Calculated properties

chalcopyrite AlAs2In; r²SCAN; net moment per formula unit: 0.00 μB
Ba2MgH6 (P-3m1); HSE; total spin moment per formula unit: 0.00 μB
CaSiTeO6 (P312); revTPSS; total magnetic moment: 0.00 μB per formula unit
AlMo2Sb3 (P-4m2); HSE (remark: another spin order may be lower); magnetic moment: 1.76 μB/formula unit
Co2NiAgAl4 (Pmm2); DFT-LDA; total spin moment: 0.00 μB per formula unit
CaMn2O3 (Cmmm); DFT-LDA (remark: another spin order may be lower); magnetic moment: 7.35 μB/formula unit
ScHfFeCu (P4mm); r²SCAN; net magnetic moment per f.u.: 0.65 μB
O2Y (I4/mmm); r²SCAN; magnetic moment: 0.00 μB/formula unit
La2O3 (Cmc21); HSE; total magnetic moment per formula unit: 0.00 μB
GeS (R-3m); r2SCAN+D4; net magnetic moment: 0.00 μB/formula unit
B4FePt3 (Pm); GGA-PBEsol (remark: another spin order may be lower); net magnetic moment: 0.72 μB/formula unit
VRuTe3 (R-3); HISS (remark: another spin order may be lower); magnetic moment: 2.31 μB/formula unit
NbCo3P2 (Amm2); r2SCAN+rVV10; magnetic moment: 2.34 μB per formula unit
Sr2CoO3H (Immm); r²SCAN (remark: another spin order may be lower); total magnetic moment: 1.10 μB/formula unit
Mn3Fe2RuNi3Ga3 (Imm2); r2SCAN+rVV10 (remark: another spin order may be lower); total magnetic moment: 12.37 μB/formula unit
LaNb3O9 (C2/m); HSE; magnetic moment: 0.00 μB per formula unit
C3Ca2Li2O9 (Amm2); r²SCAN; total spin moment per formula unit: 0.00 μB
O15P5Sn2 (Pc); r²SCAN; net magnetic moment per f.u.: 0.00 μB
cubic Sr2NiWO6 (Fm-3m); LDA+U (remark: other calculations of this phase find no net moment); total magnetic moment: 2.0 μB per formula unit
CrMn2GaN (P4/mmm); r²SCAN; magnetic moment per formula unit: 0.00 μB
Lu2O12W3 (Ia-3d); r²SCAN; total spin moment: 0.00 μB/formula unit
Mn3Sn (P63/mmc); rVV10 (remark: in its own antiferromagnetic order); net magnetic moment per f.u.: 0.00 μB
As2Co3O8 (P21/c); r2SCAN+U; net magnetic moment: 0.00 μB/formula unit
MnPtGeSi (P21); GGA-PBEsol (remark: another spin order may be lower); total spin moment per formula unit: 1.17 μB